Calculations on Ru migration by the interstitial mechanism in HfSiO4 [I41/amd] (zircon-type, charge +1, unpaired electrons: 1) with HSE (remark: If the spin changes on the way, to 3 unpaired electrons, the barrier in r2SCAN could be as low as 1.05 eV; If the spin changes on the way, to 3 unpaired electrons, the barrier in HSE06 could be as low as 1.08 eV) yield a migration barrier height along [0 0 1] of 1.44 eV.